DFT results

Within GGA-PBEsol, La2O2Se (space group P-3m1) (+1% biaxial strain in the (10-10) plane) is found to have a static dielectric constant κ of 16.8.